First-principles data

r2SCAN+rVV10 gives Bi5Sr8Te (space group I-4) a Sr 4d projected DOS at the Fermi level (states/eV per Sr atom) of 0.22, a Bi 6s projected DOS at the Fermi level (states/eV per Bi atom) of 0.004, a Bi 6p projected DOS at the Fermi level (states/eV per Bi atom) of 1.01, a Te 5s projected DOS at the Fermi level (states/eV per Te atom) of 0.004 and a Te 5p projected DOS at the Fermi level (states/eV per Te atom) of 0.099. DFT (r2SCAN) predicts that Ca6SrBa2 (space group C2/m) has a Ba 5d projected DOS at the Fermi level (states/eV per Ba atom) of 0.96, a Sr 4d projected DOS at the Fermi level (states/eV per Sr atom) of 0.57 and a Ca 3d projected DOS at the Fermi level (states/eV per Ca atom) of 0.49. DFT (r2SCAN) gives ZnPtRhFe (space group F-43m) a Fe 3d projected DOS at the Fermi level (states/eV per Fe atom) of 1.33, a Rh 4d projected DOS at the Fermi level (states/eV per Rh atom) of 0.99, a Pt 5d projected DOS at the Fermi level (states/eV per Pt atom) of 0.57 and a Zn 3d projected DOS at the Fermi level (states/eV per Zn atom) of 0.007. DFT (r2SCAN) gives Al16Pd7Hf6 (space group Fm-3m) a Hf 5d projected DOS at the Fermi level (states/eV per Hf atom) of 0.44, a Pd 4d projected DOS at the Fermi level (states/eV per Pd atom) of 0.073 and an Al 3p projected DOS at the Fermi level (states/eV per Al atom) of 0.15. DFT (r2SCAN) predicts that Al3Cu2FeZr2Hf (space group Amm2) has a Hf 5d projected DOS at the Fermi level (states/eV per Hf atom) of 1.15, a Zr 4d projected DOS at the Fermi level (states/eV per Zr atom) of 1.10, a Fe 3d projected DOS at the Fermi level (states/eV per Fe atom) of 1.16, a Cu 3d projected DOS at the Fermi level (states/eV per Cu atom) of 0.19 and an Al 3p projected DOS at the Fermi level (states/eV per Al atom) of 0.37. r2SCAN+rVV10 predicts that BiInSr2N (space group P4/mmm) has a Sr 4d projected DOS at the Fermi level (states/eV per Sr atom) of 0.057, an In 5s projected DOS at the Fermi level (states/eV per In atom) of 0.15, an In 5p projected DOS at the Fermi level (states/eV per In atom) of 0.13, a Bi 6s projected DOS at the Fermi level (states/eV per Bi atom) of 0.014, a Bi 6p projected DOS at the Fermi level (states/eV per Bi atom) of 0.12 and a N 2p projected DOS at the Fermi level (states/eV per N atom) of 0.14. DFT (r2SCAN) gives Y5S6 (space group C2/m) an Y 4d projected DOS at the Fermi level (states/eV per Y atom) of 0.67 and a S 3p projected DOS at the Fermi level (states/eV per S atom) of 0.071. DFT (r2SCAN) gives Pt4HfScGe2 (space group Amm2) a Sc 3d projected DOS at the Fermi level (states/eV per Sc atom) of 0.29, a Hf 5d projected DOS at the Fermi level (states/eV per Hf atom) of 0.37, a Pt 5d projected DOS at the Fermi level (states/eV per Pt atom) of 0.17, a Ge 4s projected DOS at the Fermi level (states/eV per Ge atom) of 0.019 and a Ge 4p projected DOS at the Fermi level (states/eV per Ge atom) of 0.29. DFT (r2SCAN) gives TaTi3N2 (space group Cmcm) a Ti 3d projected DOS at the Fermi level (states/eV per Ti atom) of 0.56, a Ta 5d projected DOS at the Fermi level (states/eV per Ta atom) of 0.46 and a N 2p projected DOS at the Fermi level (states/eV per N atom) of 0.061. DFT (r2SCAN) gives Zn6Cu2Pd (space group P-62m) a Pd 4d projected DOS at the Fermi level (states/eV per Pd atom) of 0.26, a Cu 3d projected DOS at the Fermi level (states/eV per Cu atom) of 0.084 and a Zn 3d projected DOS at the Fermi level (states/eV per Zn atom) of 0.007. DFT (r2SCAN) gives Mn17Sc2C2 (space group C2/m) a Sc 3d projected DOS at the Fermi level (states/eV per Sc atom) of 0.67, a Mn 3d projected DOS at the Fermi level (states/eV per Mn atom) of 0.52 and a C 2p projected DOS at the Fermi level (states/eV per C atom) of 0.12. DFT (r2SCAN) gives Nb3Ag2TeSe6 (space group Amm2) an Ag 4d projected DOS at the Fermi level (states/eV per Ag atom) of 0.033, a Nb 4d projected DOS at the Fermi level (states/eV per Nb atom) of 1.00, a Te 5s projected DOS at the Fermi level (states/eV per Te atom) of 0.037, a Te 5p projected DOS at the Fermi level (states/eV per Te atom) of 0.21 and a Se 4p projected DOS at the Fermi level (states/eV per Se atom) of 0.12. DFT (r2SCAN) predicts that Mg2SrGe (space group P4/nmm) has a Sr 4d projected DOS at the Fermi level (states/eV per Sr atom) of 0.21, a Ge 4s projected DOS at the Fermi level (states/eV per Ge atom) of 0.011 and a Ge 4p projected DOS at the Fermi level (states/eV per Ge atom) of 0.042. r2SCAN+rVV10 gives UK2S3 (space group C2/m) a U 6d projected DOS at the Fermi level (states/eV per U atom) of 0.046, a U 5f projected DOS at the Fermi level (states/eV per U atom) of 0.69 and a S 3p projected DOS at the Fermi level (states/eV per S atom) of 0.028. DFT (r2SCAN) gives ordered Hf0.5Zr0.5Pt3 (space group P4/mmm) a Hf 5d projected DOS at the Fermi level (states/eV per Hf atom) of 0.043, a Zr 4d projected DOS at the Fermi level (states/eV per Zr atom) of 0.079 and a Pt 5d projected DOS at the Fermi level (states/eV per Pt atom) of 0.020. DFT (r2SCAN) gives GaCu2Zr2 (space group P4/mbm) a Zr 4d projected DOS at the Fermi level (states/eV per Zr atom) of 1.00, a Cu 3d projected DOS at the Fermi level (states/eV per Cu atom) of 0.16, a Ga 4s projected DOS at the Fermi level (states/eV per Ga atom) of 0.017 and a Ga 4p projected DOS at the Fermi level (states/eV per Ga atom) of 0.33. DFT (r2SCAN) gives Au2RhLa5 (space group Pbam) a La 5d projected DOS at the Fermi level (states/eV per La atom) of 1.14, a La 4f projected DOS at the Fermi level (states/eV per La atom) of 0.13, a Rh 4d projected DOS at the Fermi level (states/eV per Rh atom) of 0.18 and an Au 5d projected DOS at the Fermi level (states/eV per Au atom) of 0.064. r2SCAN+rVV10 gives AgYTe2 (space group Amm2) an Ag 4d projected DOS at the Fermi level (states/eV per Ag atom) of 0.058, an Y 4d projected DOS at the Fermi level (states/eV per Y atom) of 0.21, a Te 5s projected DOS at the Fermi level (states/eV per Te atom) of 0.004 and a Te 5p projected DOS at the Fermi level (states/eV per Te atom) of 0.14. DFT (r2SCAN) predicts that Co4CaGe6 (space group I-42m) has a Ca 3d projected DOS at the Fermi level (states/eV per Ca atom) of 0.11, a Co 3d projected DOS at the Fermi level (states/eV per Co atom) of 0.58, a Ge 4s projected DOS at the Fermi level (states/eV per Ge atom) of 0.018 and a Ge 4p projected DOS at the Fermi level (states/eV per Ge atom) of 0.17. DFT (r2SCAN) gives Sr3Ag3Al8 (space group Immm) a Sr 4d projected DOS at the Fermi level (states/eV per Sr atom) of 0.43, an Ag 4d projected DOS at the Fermi level (states/eV per Ag atom) of 0.044 and an Al 3p projected DOS at the Fermi level (states/eV per Al atom) of 0.29. DFT (r2SCAN) gives Sn2Zr6P (space group P-62m) a Zr 4d projected DOS at the Fermi level (states/eV per Zr atom) of 0.41, a Sn 5s projected DOS at the Fermi level (states/eV per Sn atom) of 0.003, a Sn 5p projected DOS at the Fermi level (states/eV per Sn atom) of 0.11 and a P 3p projected DOS at the Fermi level (states/eV per P atom) of 0.029. DFT (r2SCAN) gives Rh2Zr2Hf3 (space group C2/m) a Hf 5d projected DOS at the Fermi level (states/eV per Hf atom) of 0.75, a Zr 4d projected DOS at the Fermi level (states/eV per Zr atom) of 1.42 and a Rh 4d projected DOS at the Fermi level (states/eV per Rh atom) of 0.32. DFT (r2SCAN) predicts that Co21W2B6 (space group Fm-3m) has a W 5d projected DOS at the Fermi level (states/eV per W atom) of 0.43, a Co 3d projected DOS at the Fermi level (states/eV per Co atom) of 0.89 and a B 2p projected DOS at the Fermi level (states/eV per B atom) of 0.15. DFT (r2SCAN) gives Y3NpPu2N6 (space group C2/m) an Y 4d projected DOS at the Fermi level (states/eV per Y atom) of 0.077, a Np 6d projected DOS at the Fermi level (states/eV per Np atom) of 0.15, a Np 5f projected DOS at the Fermi level (states/eV per Np atom) of 0.14, a Pu 6d projected DOS at the Fermi level (states/eV per Pu atom) of 0.066, a Pu 5f projected DOS at the Fermi level (states/eV per Pu atom) of 0.82 and a N 2p projected DOS at the Fermi level (states/eV per N atom) of 0.015. r2SCAN+rVV10 gives RuAg3I2Cl6 (space group C2/m) an Ag 4d projected DOS at the Fermi level (states/eV per Ag atom) of 0.28, a Ru 4d projected DOS at the Fermi level (states/eV per Ru atom) of 1.23, an I 5p projected DOS at the Fermi level (states/eV per I atom) of 0.65 and a Cl 3p projected DOS at the Fermi level (states/eV per Cl atom) of 0.21. DFT (r2SCAN) predicts that Zn3NiSc4 (space group P4/mmm) has a Sc 3d projected DOS at the Fermi level (states/eV per Sc atom) of 0.97, a Ni 3d projected DOS at the Fermi level (states/eV per Ni atom) of 0.42 and a Zn 3d projected DOS at the Fermi level (states/eV per Zn atom) of 0.020. DFT (r2SCAN) gives AuRuLa2N (space group P4/mmm) a La 5d projected DOS at the Fermi level (states/eV per La atom) of 0.45, a La 4f projected DOS at the Fermi level (states/eV per La atom) of 0.072, a Ru 4d projected DOS at the Fermi level (states/eV per Ru atom) of 0.42, an Au 5d projected DOS at the Fermi level (states/eV per Au atom) of 0.053 and a N 2p projected DOS at the Fermi level (states/eV per N atom) of 0.079. DFT (r2SCAN) gives Al3OsSc3Si2 (space group P-62m) a Sc 3d projected DOS at the Fermi level (states/eV per Sc atom) of 0.34, an Os 5d projected DOS at the Fermi level (states/eV per Os atom) of 0.21, an Al 3p projected DOS at the Fermi level (states/eV per Al atom) of 0.095 and a Si 3p projected DOS at the Fermi level (states/eV per Si atom) of 0.095. DFT (r2SCAN) predicts that MgRh2IrB (space group P4/mmm) has a Rh 4d projected DOS at the Fermi level (states/eV per Rh atom) of 0.71, an Ir 5d projected DOS at the Fermi level (states/eV per Ir atom) of 0.68 and a B 2p projected DOS at the Fermi level (states/eV per B atom) of 0.052. r2SCAN+rVV10 predicts that ReK2S4 (space group P21/m) has a Re 5d projected DOS at the Fermi level (states/eV per Re atom) of 1.23 and a S 3p projected DOS at the Fermi level (states/eV per S atom) of 0.36. DFT (r2SCAN) gives Sn2In6Au (space group P-62m) an Au 5d projected DOS at the Fermi level (states/eV per Au atom) of 0.080, an In 5s projected DOS at the Fermi level (states/eV per In atom) of 0.14, an In 5p projected DOS at the Fermi level (states/eV per In atom) of 0.26, a Sn 5s projected DOS at the Fermi level (states/eV per Sn atom) of 0.077 and a Sn 5p projected DOS at the Fermi level (states/eV per Sn atom) of 0.40. DFT (r2SCAN) predicts that Tl6Hg2Sb (space group P-62m) has a Hg 5d projected DOS at the Fermi level (states/eV per Hg atom) of 0.009, a Tl 6s projected DOS at the Fermi level (states/eV per Tl atom) of 0.040, a Tl 6p projected DOS at the Fermi level (states/eV per Tl atom) of 0.28, a Sb 5s projected DOS at the Fermi level (states/eV per Sb atom) of 0.015 and a Sb 5p projected DOS at the Fermi level (states/eV per Sb atom) of 0.18.